- Fe2Ga2S5 [P63/mmc]: r2SCAN+rVV10 sliding energy barrier 1.38 meV/Å², interlayer sliding barrier (at the harder gap if there are two) 1.38 meV/Å²